Calculated properties

Within DFT-r2SCAN, MnRh6SiAs3 (P-6m2) is found to have an As 4s orbital occupancy per atom of 1.6, an occupied As 4s band center relative to the Fermi level of -12.42 eV, an As 4p orbital occupancy per atom of 3.4 and an occupied As 4p band center relative to the Fermi level of -5.01 eV.
Within r2SCAN+U, O12 Pu3 Rb2 Zn1 (#2) is found to have a Pu 5f orbital occupancy per atom of 4.8, a normalized first moment of the occupied Pu 5f projected density of states about the VBM of -2.17 eV, an O 2p orbital occupancy per atom of 4.5 and a normalized first moment of the occupied O 2p projected density of states about the VBM of -2.68 eV.
Within r2SCAN+rVV10, TaVS4 (P2/m) is found to have a Ta 5d orbital occupancy per atom of 3.6, a V 3d orbital occupancy per atom of 3.7, an occupied V 3d band center relative to the Fermi level of -2.38 eV, a S 3p orbital occupancy per atom of 4.5 and an occupied S 3p band center relative to the Fermi level of -3.40 eV.
Within r2SCAN+U, Al1 Ni1 O4 Zn1 (#15) is found to have an O 2p orbital occupancy per atom of 5.2 and a normalized first moment of the occupied O 2p projected density of states about the VBM of -3.76 eV.
Zr2Ir (I4/mcm) was studied in DFT-r2SCAN, where its Zr 4d orbital occupancy per atom equals 3.0, its occupied Zr 4d band center relative to the Fermi level equals -2.06 eV, its Ir 5d orbital occupancy per atom equals 7.9 and its occupied Ir 5d band center relative to the Fermi level equals -3.46 eV.
Within r2SCAN+U, F6 Ge1 Mn1 (#225) is found to have a Mn 3d orbital occupancy per atom of 5.1, a normalized first moment of the occupied Mn 3d projected density of states about the VBM of -1.49 eV, a Ge 4s orbital occupancy per atom of 0.5, a normalized first moment of the occupied Ge 4s projected density of states about the VBM of -9.38 eV, a Ge 4p orbital occupancy per atom of 0.7 and a normalized first moment of the occupied Ge 4p projected density of states about the VBM of -6.44 eV.
Within r2SCAN+rVV10, C₂H₈B₂F₆LiNO (#63) is found to have a N 2p orbital occupancy per atom of 3.9, a normalized first moment of the occupied N 2p projected density of states about the VBM of -3.89 eV, a H 1s orbital occupancy per atom of 0.7, a normalized first moment of the occupied H 1s projected density of states about the VBM of -4.15 eV, a F 2p orbital occupancy per atom of 5.6 and a normalized first moment of the occupied F 2p projected density of states about the VBM of -2.95 eV.
Al1 Ge1 La1 Y1 (#38) was studied in DFT-r2SCAN, where its La 5d orbital occupancy per atom equals 2.3, its occupied La 5d band center relative to the Fermi level equals -1.65 eV, its La 4f orbital occupancy per atom equals 0.1, its occupied La 4f band center relative to the Fermi level equals -1.41 eV, its Y 4d orbital occupancy per atom equals 1.9 and its occupied Y 4d band center relative to the Fermi level equals -1.74 eV.
Ir4 Sn6 Zr1 (#121) was studied in DFT-r2SCAN, where its Sn 5p orbital occupancy per atom equals 2.6 and its occupied Sn 5p band center relative to the Fermi level equals -4.10 eV.
RbAsBrF3 (P-1) was studied in DFT-r2SCAN, where its Br 4p orbital occupancy per atom equals 5.6, its normalized first moment of the occupied Br 4p projected density of states about the VBM equals -0.59 eV, its F 2p orbital occupancy per atom equals 5.6 and its normalized first moment of the occupied F 2p projected density of states about the VBM equals -4.64 eV.
Within DFT-r2SCAN, Ag1 Al3 La4 (#123) is found to have an Al 3p orbital occupancy per atom of 1.9 and an occupied Al 3p band center relative to the Fermi level of -1.38 eV.
MgCm₂IrO₆ (#14) was studied in DFT-r2SCAN, where its O 2p orbital occupancy per atom equals 4.9 and its occupied O 2p band center relative to the Fermi level equals -4.10 eV.
P1 S2 Se2 Y1 (#2) was studied in r2SCAN+rVV10, where its Y 4d orbital occupancy per atom equals 1.7, its P 3p orbital occupancy per atom equals 2.9, its Se 4p orbital occupancy per atom equals 4.4, its normalized first moment of the occupied Se 4p projected density of states about the VBM equals -2.01 eV, its S 3p orbital occupancy per atom equals 4.6 and its normalized first moment of the occupied S 3p projected density of states about the VBM equals -2.84 eV.
Within DFT-r2SCAN, barium germanate (#189) is found to have an O 2p orbital occupancy per atom of 5.2 and a normalized first moment of the occupied O 2p projected density of states about the VBM of -1.63 eV.
Al1 Ge3 Ti5 (#193) was studied in DFT-r2SCAN, where its Al 3p orbital occupancy per atom equals 2.2 and its occupied Al 3p band center relative to the Fermi level equals -3.53 eV.
Al18 Mg3 Mo2 (#227) was studied in DFT-r2SCAN, where its Mo 4d orbital occupancy per atom equals 5.9, its occupied Mo 4d band center relative to the Fermi level equals -2.96 eV, its Al 3p orbital occupancy per atom equals 2.2 and its occupied Al 3p band center relative to the Fermi level equals -4.20 eV.
Fe1 Rb1 S1 Se1 (#12) was studied in r2SCAN+rVV10, where its Rb 4p orbital occupancy per atom equals 6.0, its normalized first moment of the occupied Rb 4p projected density of states about the VBM equals -10.88 eV, its Fe 3d orbital occupancy per atom equals 6.3, its normalized first moment of the occupied Fe 3d projected density of states about the VBM equals -3.65 eV, its Se 4p orbital occupancy per atom equals 4.8 and its normalized first moment of the occupied Se 4p projected density of states about the VBM equals -2.30 eV.
Within DFT-r2SCAN, Zr2Fe2Ga (P4/mbm) is found to have a Ga 4p orbital occupancy per atom of 2.6 and an occupied Ga 4p band center relative to the Fermi level of -2.63 eV.
PdGe2 (Fm-3m) was studied in DFT-r2SCAN, where its Pd 4d orbital occupancy per atom equals 9.2, its occupied Pd 4d band center relative to the Fermi level equals -4.17 eV, its Ge 4s orbital occupancy per atom equals 1.5, its occupied Ge 4s band center relative to the Fermi level equals -8.46 eV, its Ge 4p orbital occupancy per atom equals 2.5 and its occupied Ge 4p band center relative to the Fermi level equals -3.84 eV.
Ca1 Mn4 Si4 Y3 (#99) was studied in DFT-r2SCAN, where its Y 4d orbital occupancy per atom equals 2.2, its occupied Y 4d band center relative to the Fermi level equals -2.08 eV, its Mn 3d orbital occupancy per atom equals 5.6, its occupied Mn 3d band center relative to the Fermi level equals -3.21 eV, its Si 3p orbital occupancy per atom equals 3.5 and its occupied Si 3p band center relative to the Fermi level equals -2.66 eV.
Within DFT-r2SCAN, As2 Pd1 Sn1 (#12) is found to have a Pd 4d orbital occupancy per atom of 9.2, an occupied Pd 4d band center relative to the Fermi level of -3.50 eV, a Sn 5s orbital occupancy per atom of 1.6, an occupied Sn 5s band center relative to the Fermi level of -6.91 eV, a Sn 5p orbital occupancy per atom of 2.2 and an occupied Sn 5p band center relative to the Fermi level of -3.37 eV.
Within DFT-r2SCAN, BaMgAu5Si2 (P4/mmm) is found to have a Ba 5p orbital occupancy per atom of 6.0, an occupied Ba 5p band center relative to the Fermi level of -14.21 eV, an Au 5d orbital occupancy per atom of 9.7, an occupied Au 5d band center relative to the Fermi level of -5.00 eV, a Si 3p orbital occupancy per atom of 3.4 and an occupied Si 3p band center relative to the Fermi level of -3.56 eV.
Within DFT-r2SCAN, Au1 Hf2 Sb3 (#115) is found to have a Hf 5d orbital occupancy per atom of 3.1, an occupied Hf 5d band center relative to the Fermi level of -2.46 eV, an Au 5d orbital occupancy per atom of 9.6, an occupied Au 5d band center relative to the Fermi level of -5.20 eV, a Sb 5s orbital occupancy per atom of 1.6 and an occupied Sb 5s band center relative to the Fermi level of -9.51 eV.
Mg2 Pd1 Pt2 Sc2 Zn1 (#115) was studied in DFT-r2SCAN, where its Sc 3d orbital occupancy per atom equals 2.0, its occupied Sc 3d band center relative to the Fermi level equals -2.52 eV, its Pd 4d orbital occupancy per atom equals 9.4, its occupied Pd 4d band center relative to the Fermi level equals -3.42 eV, its Pt 5d orbital occupancy per atom equals 9.2 and its occupied Pt 5d band center relative to the Fermi level equals -3.57 eV.